Crystal  Space group  System  Method  Remark  Result
UOS  P4/nmm, no. 129  (100) slab, 3.7 Å thin film  r²SCAN  doubtful  density of states within about 0.2 eV of the Fermi level 0.426 states/eV per atom; spin polarisation near the Fermi level 100 %
SnNi2Ca2  C2/c, no. 15  -  r²SCAN  -  quadrupole coupling size (Ni) 4.70 MHz; highest NQR line (Ni) 2.38 MHz; field gradient Vzz (Sn) -4.96 ×10²¹ V/m²; field gradient's asymmetry (Sn) 0.17
Sc5Hf5Ge6  Amm2  -  r2SCAN, from the optical spectrum  -  plasma energy of the free electrons 1.90 eV
IO3  P-1  -  HSE06  -  calculated least direct gap 3.50 eV; calculated band gap with spin-orbit coupling 3.46 eV; calculated least direct gap with spin-orbit coupling 3.49 eV
As(0001)/monolayer PtSe2 contact  -  -  r2SCAN+rVV10  -  unrelaxed work of separation 0.346 J/m²; spacing 2.82 Å; work function of the contact 4.29 eV; change of vacuum level on adding the sheet 0.224 eV
Au8Pt2Pd  C2/m, no. 12  -  r²SCAN  -  absorption of a small sphere in water (400 to 700 nm) 20 μm²/μm³; absorption of a small sphere in water (700 to 1350 nm) 5.0 μm²/μm³
SnSmF7  P21/c, no. 14  for T = 300 K  r²SCAN  -  median free path (heat carriers) 23 nm; median speed (heat carriers) 2.7 km/s; median lifetime (heat carriers) 8.5 ps
EuAlH5  P212121  -  r²SCAN  -  mean Bader basin volume (Eu) 18.8 Å³; mean Bader basin volume (Al) 4.5 Å³; mean Bader basin volume (H) 9.3 Å³
YPd8Cu4  I4/mmm  -  r²SCAN  -  nearest neighbours (Cu–Cu) 2.48 Å; nearest neighbours (Pd–Cu) 2.55 Å; nearest neighbours (Y–Pd) 3.06 Å
Zn10Ag2Sr  Fmmm, no. 69  -  r²SCAN  -  width of hyperbolic range 0.00 eV; mean interband ε2 from 800 to 2500 nm 54
Ir3Co4  I4/mmm, no. 139  -  r²SCAN  -  formation energy 0.06 eV/atom
Pt2YCa  -  (110)-oriented film, ca. 10 Å thick, in the ordered crystal's own setting, outermost Ca sites occupied by Cd  HISS  -  calculated band gap 0.00 eV
Cu4CoSc5  P4/mmm, no. 123  -  r²SCAN  -  formation energy -0.28 eV/atom
Li2VO2(PO4)  Pna21  -  r²SCAN  -  mean phonon frequency (Li) 332 cm-1; mean phonon frequency (V) 376 cm-1; mean phonon frequency (P) 633 cm-1; mean phonon frequency (O) 499 cm-1
Pu2Li2KO7  C2/m, no. 12  -  r²SCAN  -  calculated band gap 0.33 eV
GaAg2BSe4  I-4, no. 82  -  HSE06  -  calculated band gap 1.99 eV